1. TlSbH2Cl8 (P-1, #2): r2SCAN+rVV10 shifted to the HSE06 gap refractive index for 589 nm light polarised at an angle of 17° to the a-axis 1.82, RI (λ = 589 nm, close to the ac-plane normal) 1.84, n (λ = 589 nm, E at 8° to c) 1.90